C5H8BF3N2 (P21/m, no. 11) by r2SCAN+rVV10 -> number of 2p electrons per nitrogen atom in filled states 3.0, nitrogen 2p band centre (filled states only, valence band top at zero) -5.63 eV, number of 2p electrons per fluorine atom in filled states 5.6, fluorine 2p band centre (filled states only, valence band top at zero) -4.45 eV
Ra2MnPaO6 (I4/mmm, no. 139) by r2SCAN+U -> number of 3d electrons per manganese atom in filled states 4.9, manganese 3d band centre (filled states only, valence band top at zero) -3.61 eV, number of 6d electrons per protactinium atom in filled states 1.8, protactinium 6d band centre (filled states only, valence band top at zero) -3.76 eV, number of 5f electrons per protactinium atom in filled states 1.6, protactinium 5f band centre (filled states only, valence band top at zero) -2.44 eV
Sc2Ti2SbAs (I4mm, no. 107) by r²SCAN -> number of 3d electrons per scandium atom in filled states 2.0, mean energy of the filled scandium 3d states measured from the Fermi level -1.73 eV, number of 3d electrons per titanium atom in filled states 3.0, mean energy of the filled titanium 3d states measured from the Fermi level -1.51 eV, number of 5s electrons per antimony atom in filled states 1.5, mean energy of the filled antimony 5s states measured from the Fermi level -10.30 eV
C30H22N2 (P-1, no. 2) by r2SCAN+rVV10 -> number of 2p electrons per carbon atom in filled states 2.8, carbon 2p band centre (filled states only, valence band top at zero) -5.67 eV, number of 1s electrons per hydrogen atom in filled states 0.7, hydrogen 1s band centre (filled states only, valence band top at zero) -6.90 eV, number of 2p electrons per nitrogen atom in filled states 3.0, nitrogen 2p band centre (filled states only, valence band top at zero) -6.27 eV
LuGeTe3 (P-31m) by r2SCAN+rVV10 -> number of 5s electrons per tellurium atom in filled states 1.8, tellurium 5s band centre (filled states only, valence band top at zero) -10.49 eV, number of 5p electrons per tellurium atom in filled states 4.4, tellurium 5p band centre (filled states only, valence band top at zero) -1.96 eV
Sc6BiSb5 (C2/m, no. 12) by r2SCAN+rVV10 -> number of 3d electrons per scandium atom in filled states 1.8, mean energy of the filled scandium 3d states measured from the Fermi level -2.19 eV, number of 6s electrons per bismuth atom in filled states 1.7, mean energy of the filled bismuth 6s states measured from the Fermi level -11.03 eV, number of 6p electrons per bismuth atom in filled states 3.9, mean energy of the filled bismuth 6p states measured from the Fermi level -2.38 eV
SrSe2F10 (C2/c) by r2SCAN+rVV10 -> number of 4p electrons per selenium atom in filled states 1.7, selenium 4p band centre (filled states only, valence band top at zero) -5.43 eV, number of 2p electrons per fluorine atom in filled states 5.5, fluorine 2p band centre (filled states only, valence band top at zero) -2.85 eV
PbYCuO3 (Cmcm, no. 63) by r²SCAN -> number of 6s electrons per lead atom in filled states 1.7, lead 6s band centre (filled states only, valence band top at zero) -6.64 eV, number of 6p electrons per lead atom in filled states 1.1, lead 6p band centre (filled states only, valence band top at zero) -3.56 eV, number of 4d electrons per yttrium atom in filled states 1.2, yttrium 4d band centre (filled states only, valence band top at zero) -3.45 eV